Calculated properties

ZrBeSi (P-6m2, no. 187) by PET-MAD, harmonic (on a structure that the potential relaxed and DFT didn't) -> lowest zone-center optical phonon frequency (MLIP, imaginary shown as negative) 292 cm-1, ω$_{max}$(Γ) (MLIP, no LO-TO splitting) 696 cm-1, lowest phonon frequency at cell-doubling wavevectors from a machine-learning potential (negative if imaginary) 90 cm-1, most negative phonon frequency (MLIP, 0 if no imaginary modes) 0 cm-1, highest phonon frequency from a machine-learned interatomic potential 722 cm-1, first moment of the normalised phonon DOS from a machine-learned potential 348 cm-1
LiTlCl$_2$ (I4/mcm, no. 140) by PET-MAD, harmonic (on a structure that the potential relaxed and DFT didn't) -> lowest zone-center optical phonon frequency (MLIP, imaginary shown as negative) 11 cm-1, ω$_{max}$(Γ) (MLIP, no LO-TO splitting) 355 cm-1, lowest phonon frequency at cell-doubling wavevectors from a machine-learning potential (negative if imaginary) 9 cm-1, most negative phonon frequency (MLIP, 0 if no imaginary modes) 0 cm-1, highest phonon frequency from a machine-learned interatomic potential 375 cm-1, first moment of the normalised phonon DOS from a machine-learned potential 144 cm-1
KAg$_3$S$_2$ (P-3m1, no. 164), element: K by a learned potential, harmonic, on a structure that the potential relaxed and DFT didn't -> lowest zone-center optical phonon frequency (MLIP, imaginary shown as negative) 49 cm-1, ω$_{max}$(Γ) (MLIP, no LO-TO splitting) 365 cm-1, lowest phonon frequency at cell-doubling wavevectors from a machine-learning potential (negative if imaginary) 21 cm-1, most negative phonon frequency (MLIP, 0 if no imaginary modes) 0 cm-1, highest phonon frequency from a machine-learned interatomic potential 377 cm-1, first moment of the normalised phonon DOS from a machine-learned potential 142 cm-1
LiCa$_4$B$_3$O$_9$ (Cc, no. 9) by a learned potential, harmonic, on a structure that the potential relaxed and DFT didn't -> lowest zone-center optical phonon frequency (MLIP, imaginary shown as negative) 94 cm-1, ω$_{max}$(Γ) (MLIP, no LO-TO splitting) 1356 cm-1, lowest phonon frequency at cell-doubling wavevectors from a machine-learning potential (negative if imaginary) 52 cm-1, most negative phonon frequency (MLIP, 0 if no imaginary modes) 0 cm-1, highest phonon frequency from a machine-learned interatomic potential 1402 cm-1, first moment of the normalised phonon DOS from a machine-learned potential 489 cm-1